{"compound": "tetragonal InTe", "method": "r2SCAN+rVV10", "E_f [eV atom⁻¹]": -0.4, "experimental value": "formation enthalpy -17.2 kcal/mol (298 K)"}